Simulation summary

| compound | symmetry | case | functional | remark | result |
|---|---|---|---|---|---|
| CaCo4Ge4Y | P4/mmm | - | DFT (r2SCAN) | - | Fermi-level DOS projected onto Ca 3d orbitals (per eV per Ca atom) 0.26; Fermi-level DOS projected onto Y 4d orbitals (per eV per Y atom) 0.54; Fermi-level DOS projected onto Co 3d orbitals (per eV per Co atom) 0.51; Fermi-level DOS projected onto Ge 4s orbitals (per eV per Ge atom) 0.024; Fermi-level DOS projected onto Ge 4p orbitals (per eV per Ge atom) 0.17 |
| Ba2Sb2Zn | Ibam | V_Sb center, in the growth that favours it most | r2SCAN+rVV10 with HSE06 band edges | further charges may be stable | formation energy in the +1 charge state with the Fermi level at the valence band maximum 1.10 eV; formation energy in the 0 charge state with the Fermi level at the valence band maximum 1.87 eV |
| Zr4SbAsP2 | P-6m2 | - | DFT (r2SCAN) | - | formation enthalpy -1.39 eV/atom |
| PdScZn3 | Pm-3m | - | DFT (r2SCAN) | - | main component Vzz of the EFG tensor at Sc 2.75 ×10²¹ V/m²; (Vxx − Vyy)/Vzz at the Sc site 0.00; Sc quadrupolar coupling constant CQ (absolute value) 14.6 MHz; highest ν_NQR(Sc) 3.14 MHz |
| CsIO6Si | P312 | - | SevenNet-0 (machine-learned potential) | - | minimum optical phonon frequency ω_min at the Γ point (imaginary modes negative) 47.13 cm^-1 |
| AuCuF6 | R-3 | - | DFT (r2SCAN) | - | 1D u_rms(Cu) at 0 K 0.038 Å; 1D u_rms(Au) at 0 K 0.030 Å; 1D u_rms(F) at 0 K 0.066 Å |
| Y3Pt2CuIn3 | P-62m | - | DFT (r2SCAN) | - | Cu–In nearest-neighbor distance 2.69 Å; Pt–In nearest-neighbor distance 2.92 Å; Y–Pt nearest-neighbor distance 2.98 Å |
| LiSc2Ti2N5 | P41 | - | DFT (r2SCAN) | - | density 4.25 g/cm³; signed distance to the hull of all other phases (positive above) 19 meV atom⁻¹; cohesive energy per atom 6.12 eV/atom |
| PdHg(111)/Ga3PO7(11-20) contact | - | - | r2SCAN+rVV10 with HSE06 band edges | this method failed a lab check: a barrier's change between two metals on one substrate | electron injection barrier 2.62 eV; hole injection barrier 2.85 eV |
| α-Al2O3 | R-3c | Ca on Al's site next to interstitial Cu | DFT (r2SCAN) | - | ε(+/2+) − Ev 0.86 eV; ε(0/+) − Ev 2.35 eV |
| Zr2CoCuSn2 | P3m1 | - | DFT (r2SCAN) | - | 4d-projected electron count per Zr site in the occupied bands 3.2; mean energy of the filled zirconium 4d states measured from the Fermi level -2.48 eV; 3d-projected electron count per Co site in the occupied bands 7.9; mean energy of the filled cobalt 3d states measured from the Fermi level -1.90 eV; 3d-projected electron count per Cu site in the occupied bands 9.7; mean energy of the filled copper 3d states measured from the Fermi level -3.95 eV |
| Au3Cu2Sr | P6/mmm | - | DFT (r2SCAN) | - | 3d-projected electron count per Cu site in the occupied bands 9.8; mean energy of the filled copper 3d states measured from the Fermi level -2.73 eV; 5d-projected electron count per Au site in the occupied bands 9.8; mean energy of the filled gold 5d states measured from the Fermi level -4.94 eV |
| CaCuGe2O6 | P2_1/c | - | DFT (r2SCAN) | - | formation enthalpy -1.94 eV/atom |
| F6K2NaPb | P2_1/c | - | DFT (r2SCAN) | - | density of states effective mass for electrons 3.2 m0; CB effective density of states at 300 K 1.4e+20 cm⁻³; effective hole mass 8.4 m0; mdh* 7.6 m0; valence-band effective DOS at 300 K 5.3e+20 cm⁻³; spacing between the uppermost valence band and the next one of like spin 2.88 eV |
| Be2CdS3 | Cc | - | DFT (PBEsol) | - | formation enthalpy -0.91 eV/atom |
| CsInNbTe4Tl | I222 | - | DFT (PBEsol) | - | minimum optical phonon frequency ω_min at the Γ point (imaginary modes negative) 17.14 cm^-1 |